First-principles data

When the Y-Mg-Pt-Sn compound YMg3Pt3Sn2 in Amm2, No. 38 is calculated with DFT-PBE, the magnetic moment is 0.00 μB/formula unit.
We ran vdW-DF3-opt2 on RbPb2I4Br in I4/mcm, No. 140 and found that its magnetic moment is 0.00 μB/formula unit.
We ran BEEF-vdW on the La-Cu-Al compound LaCuAl in P-62m, No. 189 and found that its magnetic moment is 0.00 μB/formula unit.
We ran r2SCAN+rVV10 on YZrSb (yttrium zirconium antimonide) in I4/mmm, No. 139 and found that its magnetic moment is 0.34 μB/formula unit.
We ran DFT-r2SCAN on Ti4Ag3O (titanium silver oxide) in P-3m1, No. 164 and found that its magnetic moment is 0.00 μB/formula unit.
When RaPaN2 in R-3m is calculated with DFT-r2SCAN, the magnetic moment is 0.00 μB/formula unit.
We ran DFT-r2SCAN on the Mn-Fe compound MnFe3 in P-6m2, No. 187 and found that its magnetic moment is 12.2 μB/formula unit.
We ran DFT-r2SCAN on MnCo3B4 (manganese cobalt boride) in Pm, No. 6 and found that its magnetic moment is 2.26 μB/formula unit.
We ran DFT-r2SCAN on the Ni-Pt-Ga compound NiPt4Ga in Cmmm, No. 65 and found that its magnetic moment is 1.37 μB/formula unit.
When AlNbReO6 (aluminum niobium rhenium oxide) in Cmmm, No. 65 is calculated with DFT-r2SCAN, the magnetic moment is 0.00 μB/formula unit.
When Na3PtO4 (sodium platinum oxide) in P2/c, No. 13 is calculated with DFT-r2SCAN (remark: the magnetic order is undecided), the magnetic moment is 1.00 μB/formula unit.
We ran DFT-r2SCAN on BaSr2UN4 (barium strontium uranium nitride) in Fmm2, No. 42 and found that its magnetic moment is 0.00 μB/formula unit.
We ran HSEsol on Ba2CoGe (barium cobalt germanide) in Cm, No. 8 (remark: doubtful; another spin order may be lower) and found that its magnetic moment is 1.92 μB/formula unit.
We ran DFT-r2SCAN on Ta3Ga in Pm-3n and found that its magnetic moment is 0.00 μB/formula unit.
We ran DFT-r2SCAN on Sr2BeP2 (strontium beryllium phosphide) in Cmc2_1, No. 36 and found that its magnetic moment is 0.00 μB/formula unit.
When PbFeO(BO3) in Pnma, No. 62 is calculated with r2SCAN+U, the magnetic moment is 0.00 μB/formula unit.
When YBiNi2O6 (yttrium bismuth nickel oxide) in R3, No. 146 is calculated with r2SCAN+U, the magnetic moment is 0.00 μB/formula unit.
When HfZrCo6B (hafnium zirconium cobalt boride) in P4mm, No. 99 is calculated with DFT-PBE (remark: another spin order may be lower), the magnetic moment is 2.71 μB/formula unit.
When RbScFeN2 (rubidium scandium iron nitride) in P-4m2, No. 115 is calculated with DFT-PBE (remark: not the ground state), the magnetic moment is 2.2 μB/formula unit.
When D022 VPd3 in I4/mmm is calculated with DFT-r2SCAN, the magnetic moment is 0.00 μB/formula unit.
When Y2Te5O13 in P-1, No. 2 is calculated with r2SCAN+rVV10, the magnetic moment is 0.00 μB/formula unit.
When MnPd8Te2 in C2/m is calculated with DFT-r2SCAN, the magnetic moment is 0.00 μB/formula unit.
We ran r2SCANh on La32PN31 in P4mm, No. 99 and found that its magnetic moment is 0.00 μB/formula unit.
We ran vdW-DF3-opt2 on CaSb2Br2 in R-3m, No. 166 and found that its magnetic moment is 0.00 μB/formula unit.